Calculated properties

CuGeAsSe (R3m), ion: Cu, by: vacancy, directions: 1
functional: a learned potential (on structures that it relaxed and DFT didn't)
activation energy for copper migration by the vacancy mechanism along the most favourable path, from a machine-learned interatomic potential: 0.85 eV